compound, space group, case, functional, "relative coherence contribution to the lattice thermal conductivity at 300 K (BTE, machine-learned potential) [%]", MLIP-BTE ratio of four-phonon to total scattering for heat-conducting modes at T = 300 K [%], "mean free path above which phonons carry half of the heat at 300 K (Boltzmann transport, machine-learned potential) [nm]", "κL along a at 300 K (MLIP, BTE) [W/(m K)]", "b-axis lattice thermal conductivity at 300 K (machine-learned interatomic potential, phonon BTE) [W/(m K)]", "lattice thermal conductivity along the c axis at 300 K (BTE, MLIP) [W/(m K)]"
orthorhombic Ba2SiO4, -, temperature: 300, "Boltzmann equation in PET-MAD, on a structure that the potential relaxed and DFT didn't", 36.58, 18.6, 1.9, 1.11, 1.01, 0.72
sodium yttrium magnesium fluoride NaYMgF6, "P3, trigonal", temperature: 300, "Boltzmann equation in PET-MAD, on a structure that the potential relaxed and DFT didn't", 22.00, 12.0, 7.6, 2.44, 2.44, 2.46
magnesium beryllium telluride Mg3BeTe4, "P-43m, cubic", temperature: 300, "Boltzmann equation in PET-MAD, on a structure that the potential relaxed and DFT didn't", 0.68, 17.8, 135.3, 16.17, 16.17, 16.17